First-principles data

Calculations on Co2NiPd in P4/nmm with PET-OMat-S (machine-learned potential) yield a unit-cell volume of 96.39 Å³ and a number of formula units Z of 2.
With r²SCAN+rVV10, we obtain for C3H4CdIN3S in P21/c a cell volume V (Z = 4) of 787.8 Å³.
Calculations on Cu6TaVZn4 in No. 139 with PET-OMAD-S (machine-learned potential) yield a unit-cell volume of 302.5 Å³ and a number of formula units Z of 2.
Calculations on GeHfIr in No. 62 with DFT-PBEsol yield a conventional cell volume of 194.4 Å³ and a number of atoms in the cell of 12.
Calculations on Ga2STe2 in No. 44 with DFT-r2SCAN yield a unit cell volume of 292.5 Å³, a number of formula units Z of 2 and a volume per atom of 29.25 Å³.
Calculations on Mo6NbTa2 in No. 162 with HSE12s+SOC yield a cell volume V (9 atoms) of 144.7 Å³.
Calculations on SSeSn2 in No. 166 with PET-MAD-S 1.6 (machine-learned potential) yield a unit cell volume (hexagonal axes) of 312.5 Å³ and a number of formula units Z of 3.
With PET-OMat-S (machine-learned potential), we obtain for Cd3Hg2Se6Zn in No. 1 a conventional cell volume (12 atoms) of 348.6 Å³.
Calculations on Cu2MoO5 in No. 88 with r²SCANh yield a cell volume V (Z = 4) of 373.8 Å³.
Calculations on PSbY2 in No. 123 with DFT-r2SCAN yield a unit cell volume of 106.2 Å³ and a number of formula units Z of 1.
With r²SCAN+rVV10, we obtain for CuTh2N3 in Immm a cell volume of 199.3 Å³ and a number of formula units Z of 2.
Calculations on BaIn2Sb4 in No. 62 with r²SCAN+rVV10 yield a unit cell volume (28 atoms) of 911.7 Å³.